Computed values

crystal & space group & functional & reflectance at a wavelength of 450 nm [%] & reflectance at a wavelength of 550 nm [%] & reflectance at a wavelength of 633 nm [%] & reflectance at a wavelength of 650 nm [%] \\
\hline
La2YHfAs4 & P2/m & r2SCAN+rVV10 & 38 & 38 & 36 & 36 \\
Sr$_2$AgZn$_3$ & Fmmm & DFT-r2SCAN & 69 & 67 & 66 & 67 \\
YZnSn & P6$_3$/mmc & DFT-r2SCAN & 52 & 51 & 58 & 58 \\
Sc$_6$Pt$_5$Al & P2/m & DFT-r2SCAN & 31 & 43 & 54 & 56 \\
Sr$_2$Pd$_3$InAs$_4$ & P-4m2 & DFT-r2SCAN & 36 & 39 & 43 & 44 \\
Y$_5$CuGa$_4$ & P4/mmm & DFT-r2SCAN & 61 & 58 & 60 & 60 \\
Ba$_2$Cu$_3$ZnGe$_4$ & P-4m2 & DFT-r2SCAN & 42 & 40 & 48 & 49 \\
LaNb2N3 & Immm & DFT-r2SCAN & 46 & 46 & 49 & 49 \\